| Formula | Symmetry | Theory | Remark | Result |
|---|---|---|---|---|
| Li3TaSe3S | Cm | PET-OMAD-S (machine-learned potential) | - | unit cell volume 379.3 Å³; number of atoms in the cell 16; volume per atom 23.71 Å³ |
| Rb3Au2TlSb2 | Pm | r2SCAN+rVV10 | - | unit cell volume (Z = 1) 275.8 Å³; volume per atom 34.47 Å³ |
| Zr3Rh6Fe2Co | C2/m | r²SCAN | not the ground state; doubtful | unit cell volume 364.6 Å³; number of atoms in the cell 24 |
| Ga4Al2P3As3 | P-4m2 | PBEsol | - | unit cell volume 257.6 Å³; number of formula units Z 1; volume per atom 21.46 Å³ |
| TmMnFe5Sn6 | Cmm2 | r²SCAN | - | unit cell volume 459.9 Å³; number of formula units Z 2; volume per atom 17.69 Å³ |
| Li3Cu5Hf2S8 | I-4m2 | PBE | - | unit cell volume 725.8 Å³; number of atoms in the cell 36; volume per atom 20.16 Å³ |
| Ti6TaPd9 | Fmmm | r²SCAN | - | unit cell volume (Z = 16) 3999 Å³ |
| Ba2Ag4Zn3Ga | P-4m2 | r²SCAN | - | unit cell volume (10 atoms) 232.9 Å³ |
| Hg2VF8 | C2/m | r2SCAN+U | - | unit cell volume 299.4 Å³; number of atoms in the cell 22; volume per atom 13.61 Å³ |
| Co2Au2Se5 | C2/m | r2SCAN+rVV10 | - | unit cell volume 674.6 Å³; number of atoms in the cell 36 |
| Ti6NbMo2Ni3 | Cmmm | r²SCAN | - | unit cell volume (Z = 2) 355.6 Å³ |
| Sr3PtCu | P21/m | r²SCAN | - | unit cell volume 328.0 Å³; number of atoms in the cell 10; volume per atom 32.80 Å³ |
| TeOBrCl3 | P1 | optB86b-vdW | - | unit cell volume (Z = 1) 161.9 Å³; volume per atom 26.99 Å³ |
| MnFe2Co | P-6m2 | MEAM (force field) | - | unit cell volume 46.89 Å³; number of atoms in the cell 4 |
| Al3FeCo2Ni2 | I4mm | PBEsol | - | unit cell volume (16 atoms) 182.8 Å³ |
| α-cesium lead chloride | - | PBE+D3(BJ) | - | unit cell volume (Z = 1) 182.0 Å³ |